## ordered Mg0.5Zn0.5Se (R-3m, rhombohedral)
r2SCAN+D3(BJ) results
unit cell volume (hexagonal axes, 12 atoms): 231.3 Å³
volume per atom: 19.28 Å³

## intermetallic Mo2Al3 (I4/mmm, tetragonal)
PBEsol results
unit cell volume: 151.3 Å³
number of atoms in the cell: 10
volume per atom: 15.13 Å³

## V3Se4 (C2/m)
LDA results
unit cell volume (Z = 2): 240.0 Å³

## Fe4CoB2P (I4/mcm)
r2SCAN results
unit cell volume (32 atoms): 302.7 Å³
volume per atom: 9.460 Å³

## CdI2-type MgI2 (P-3m1, trigonal)
PBE+D3(BJ) results
unit cell volume (3 atoms): 100.4 Å³

## Ho6AsP4 (Cmcm, orthorhombic)
r2SCAN results
unit cell volume (Z = 4): 1031 Å³

## NaNiMnO4 (sodium nickel manganese oxide) (P2_1/m, monoclinic)
r2SCAN+rVV10 results
unit cell volume (Z = 2): 153.9 Å³

## intermetallic NbWRu2Rh2 (Imm2, orthorhombic)
HSE06 results
unit cell volume (12 atoms): 179.8 Å³

## CdTlN3O6 (R3)
PBEsol results
unit cell volume (hexagonal axes, 33 atoms): 458.7 Å³

## anatase TiO2 (I41/amd)
r2SCAN results
unit cell volume (12 atoms): 137.5 Å³
volume per atom: 11.46 Å³

## Pb4SiGe3 (Pmm2)
LDA results
unit cell volume: 233.1 Å³
number of atoms in the cell: 8
volume per atom: 29.14 Å³

## WReSe4 (tungsten rhenium selenide) (Pm, monoclinic)
PBE+D3(BJ) results
unit cell volume (12 atoms): 242.0 Å³